At the r²SCAN level, CaPd4In3 (P4/mmm) shows a real permittivity ε′ at 633 nm of -3.3 and an ε″(633 nm) of 11.
At the r²SCAN level, tetragonal HoRu₄B₄ (I4₁/acd) shows a real permittivity ε′ at 633 nm of 6.3 and an ε″(633 nm) of 29.